{"formula": "KBeN", "sg": "No. 64", "xc": "DFT (PBEsol)", "volume of the conventional unit cell (24 atoms) [Å³]": 324.1, "volume per atom [Å³]": 13.50}